When tetragonal Hf5Ir11Pd2Pt2 in P4/mmm, #123 is calculated with DFT (r2SCAN), the unit cell volume is 309.4 Å³, the number of formula units Z is 1 and the volume per atom is 15.47 Å³. When Sr3W2O9 in C2/c is calculated with hybrid DFT (HSE06), the unit cell volume (56 atoms) is 726.9 Å³ and the volume per atom is 12.98 Å³. We ran r2SCAN+rVV10 on MgHgSi2P4 in I-4 and found that its unit cell volume (16 atoms) is 333.1 Å³ and its volume per atom is 20.82 Å³. We ran MACE-MPA-0 (machine-learned potential) on rhombohedral TiHfCN in R3m, #160 and found that its unit cell volume (hexagonal axes, Z = 3) is 132.0 Å³ and its volume per atom is 11.00 Å³. We ran PET-MAD-S 1.6 (machine-learned potential) on tetragonal PTO in P4mm, #99 and found that its unit cell volume (5 atoms) is 65.36 Å³. When LaHfN3 in Pmmn is calculated with hybrid DFT (HSE06), the unit cell volume (10 atoms) is 144.9 Å³. We ran DFT (r2SCAN) on AgIn3Sb2Te2 in P-4m2 and found that its unit cell volume is 277.5 Å³, its number of atoms in the cell is 8 and its volume per atom is 34.69 Å³. We ran DFT (r2SCAN) on rhombohedral cesium tungstate in R3m, #160 and found that its unit cell volume (hexagonal axes, 21 atoms) is 628.1 Å³. When orthorhombic Cu2AuGe in Pmma, #51 is calculated with DFT (r2SCAN), the unit cell volume is 1269 Å³ and the number of formula units Z is 20. When rhombohedral BaTiO3 in R3m is calculated with PET-OMAD-S+D3(BJ) (machine-learned potential), the unit cell volume (hexagonal axes, 15 atoms) is 186.1 Å³. When rhombohedral Be3CdMg3S7 in R3m, #160 is calculated with DFT (PBEsol), the unit cell volume (hexagonal axes) is 801.2 Å³ and the number of atoms in the cell is 42. We ran hybrid DFT (HSE06) on tetragonal UAuC2 in P4/nmm, #129 (remark: doubtful) and found that its unit cell volume is 127.7 Å³ and its number of formula units Z is 2. We ran r2SCAN+SOC on Sn3Mg3S5Te in P3m1 and found that its unit cell volume is 345.9 Å³ and its number of atoms in the cell is 12. We ran DFT (PBEsol) on orthorhombic ZrSn2O6 in Cmmm, #65 and found that its unit cell volume is 446.0 Å³ and its number of atoms in the cell is 36. We ran LAK on tetragonal pentaniobium trisilicide in I4/mcm, #140 and found that its unit cell volume is 529.3 Å³ and its number of atoms in the cell is 32. When CuPt-ordered InAlP2 in R3m, #160 is calculated with GFN1-xTB (tight binding), the unit cell volume (hexagonal axes, 12 atoms) is 285.5 Å³.